| Crystal | Space group | System | Method | Remark | Magnetic moment per atom [Bohr magnetons per atom] |
|---|---|---|---|---|---|
| Ca₄MgRu | C2/c | - | r²SCAN | - | 0.00 |
| BiCrCl₆ | C2 | - | r2SCAN+U+rVV10 | - | 0.00 |
| Ag₂HgSiS₄ | I-42m | - | r2SCAN+rVV10 | - | 0.00 |
| rhombohedral CuTi₂S₄ | - | - | r²SCAN | - | 0.14 |
| Sn₂GeTa₄O₁₃ | P1 | - | GGA-PBEsol | - | 0.00 |
| K₄Pt | R-3m | - | r2SCAN+rVV10 | - | 0.00 |
| HfNi₇ | P-6m2 | strained +3.6% in shear between [1-100] and [0001] | GGA-PBEsol | doubtful | 0.15 |
| Hf₂Sb₃Te | Pnnm | - | r2SCAN+rVV10 | - | 0.00 |
| RbNaNpO4 | I4mm | - | r²SCAN | - | 0.00 |
| Ba₂YbTaO₆ | Fm-3m | - | r²SCAN | - | 0.10 |
| RbNaNpCl₆ | P-31c | - | r2SCAN+rVV10 | - | 0.33 |
| Rb₂LiNpCl₆ | C2/m | - | r2SCAN+U | - | 0.40 |
| Fe₂AsTe | P6₃/mmc | - | rev-vdW-DF2 | - | 0.43 |
| PtAgC | C2/m | - | r²SCAN | - | 0.00 |
| Sc₆Fe₅Al₇ | P6₃/mcm | - | r²SCAN | - | 0.00 |
| Na₂Mo₃Se₄ | P-1 | - | r²SCAN | - | 0.00 |
| ThFeCo₄Si₃ | P6₃/m | - | r²SCAN | the magnetic order is undecided | 0.07 |
| pyrochlore Sc2Si2O7 | Fd-3m | - | r2SCAN0 | - | 0.00 |
| CoNiIr₃In₂ | Cm | - | r²SCAN | - | 0.42 |
| Nb₄VN₅ | P6₃/mmc | - | r²SCAN | - | 0.00 |
| V₂Al | I4/mcm | - | SOGGA | - | 0.18 |
| Ru₂VSi | Fm-3m | - | BEEF-vdW | in its own antiferromagnetic order | 0.00 |
| V₃MoS₅Se₃ | P3m1 | - | optB86b-vdW | - | 0.20 |
| WRh₂Co | - | film with its surfaces parallel to the (100) planes, thickness ≈ 8 Å, indexed as {0001} in the underlying hexagonal cell | rev-vdW-DF2 | - | 0.22 |
| Lu₅Cu₃O₁₂ | P1 | - | r2SCAN+U | - | 0.00 |
| Au₃RuF₇ | Imm2 | - | TASK | - | 0.23 |
| K₂CaPu₃O₁₂ | P-1 | - | r2SCAN+U | - | 0.00 |
| Y2MnC4 | Ibam | - | r²SCAN | - | 0.00 |
| Ca₃Pt₄Al₇ | C2/m | - | r²SCAN | - | 0.00 |
| PtCo₂Pd | P3m1 | - | LDA | - | 1.00 |
| ScIrCoGa | F-43m | (110) face, thickness t = 10.7 Å | HSE | - | 0.26 |
| V₆Cu₇Al | C2/m | - | r²SCAN | - | 0.00 |